Computed values

Task: estimate the DFT (r2SCAN) result for the (10$\bar{1}$0) surface plane of WTiZnBa$_3$O$_9$ (P6$_3$mc, #186) (top layer a half-occupied layer of Ba$_2$Zn$_2$, then O).
Answer: tensile surface stress averaged over directions -0.2 N/m

Q: What does r2SCAN+rVV10 give for the (001) surface of AgCd2AlSe4 (I-42m) (ending in half a plane of Cd over 2 Se)?
A: The tensile surface stress averaged over directions is 0.2 N/m.

Q: What does DFT (r2SCAN) give for the (100) surface plane of Sn$_2$Ag$_3$Ge$_3$P$_6$ (I$\bar{4}$3m, #217) (top layer a half-occupied layer of Ge, then 2 Sn)?
A: The tensile surface stress averaged over directions is 2.1 N/m.

Task: estimate the r2SCAN+rVV10 result for the (111) surface of TbSb (Fm-3m) (ending in half a plane of Sb over Tb).
Answer: tensile surface stress averaged over directions -0.2 N/m

Q: What does DFT (r2SCAN) give for the (001) surface plane of Sc$_6$S$_5$ (C2/m, #12) (top layer a half-occupied layer of S, then 3 Sc)?
A: The tensile surface stress averaged over directions is 1.4 N/m.

Task: estimate the DFT (r2SCAN) result for the (001) surface plane of Zn$_3$Ho (Pnma, #62) (top layer Ho, then Zn).
Answer: tensile surface stress averaged over directions 0.5 N/m

Q: What does DFT (r2SCAN) give for the (010) surface of CuCr2O6 (P-1) (ending in half a plane of Cu over O)?
A: The tensile surface stress averaged over directions is -1.1 N/m.

Task: estimate the DFT (r2SCAN) result for the (100) surface plane of Co$_4$YB$_4$ (P4$_2$/nmc, #137) (top layer B, then a half-occupied layer of Co and YCo$_2$B$_2$).
Answer: tensile surface stress averaged over directions 1.1 N/m